* orthorhombic ScCuPbS3 [Cmcm]: DFT-r2SCAN average net Bader charge per Pb atom 1.17 e, average net Bader charge per Cu atom 0.44 e, average net Bader charge per Sc atom 1.85 e, average net Bader charge per S atom -1.15 e
* orthorhombic FeW3Ta4 [Pmmm]: DFT-r2SCAN average net Bader charge per Ta atom 0.73 e, average net Bader charge per W atom -0.75 e, average net Bader charge per Fe atom -0.69 e
* hexagonal Ra3IrC3N3 [P6_3/m]: DFT-r2SCAN average net Bader charge per Ra atom 1.50 e, average net Bader charge per Ir atom -0.41 e, average net Bader charge per C atom 0.31 e, average net Bader charge per N atom -1.67 e
* tetragonal Ga4ZnBa2Ge3 [P-4m2]: DFT-r2SCAN average net Bader charge per Ba atom 1.25 e, average net Bader charge per Zn atom -0.22 e, average net Bader charge per Ga atom -0.07 e, average net Bader charge per Ge atom -0.66 e
* hexagonal Au4AgY [P6/mmm]: DFT-r2SCAN average net Bader charge per Y atom 1.91 e, average net Bader charge per Ag atom 0.11 e, average net Bader charge per Au atom -0.50 e
* monoclinic BiGa2O6As [C2/c]: DFT-r2SCAN average net Bader charge per Bi atom 2.04 e, average net Bader charge per Ga atom 1.96 e, average net Bader charge per As atom 1.81 e, average net Bader charge per O atom -1.29 e
* Ca2Mg2Cu [Cmc21]: DFT-r2SCAN average net Bader charge per Ca atom 1.22 e, average net Bader charge per Mg atom 0.17 e, average net Bader charge per Cu atom -2.79 e
* hexagonal Sn3Rh6CaSi [P-6m2]: DFT-r2SCAN average net Bader charge per Ca atom 1.40 e, average net Bader charge per Rh atom -0.58 e, average net Bader charge per Sn atom 0.38 e, average net Bader charge per Si atom 0.93 e
* tetragonal RuSc2Ge [P4/mmm]: DFT-r2SCAN average net Bader charge per Sc atom 1.49 e, average net Bader charge per Ru atom -1.60 e, average net Bader charge per Ge atom -1.38 e
* orthorhombic Ag2K3F7 [Ccce]: DFT-r2SCAN average net Bader charge per K atom 0.91 e, average net Bader charge per Ag atom 1.20 e, average net Bader charge per F atom -0.73 e
* orthorhombic Ni4Y3Ge2Si2 [Immm]: DFT-r2SCAN average net Bader charge per Y atom 1.65 e, average net Bader charge per Ni atom -0.46 e, average net Bader charge per Ge atom -1.21 e, average net Bader charge per Si atom -0.36 e
* orthorhombic YLaTe3 [Pnma]: r2SCAN+rVV10 average net Bader charge per La atom 1.71 e, average net Bader charge per Y atom 1.85 e, average net Bader charge per Te atom -1.19 e